Simulation summary

At the linear response in PBEsol level, BaCu2Ga (R-3m) shows an electron-phonon mass enhancement parameter λ of 0.55.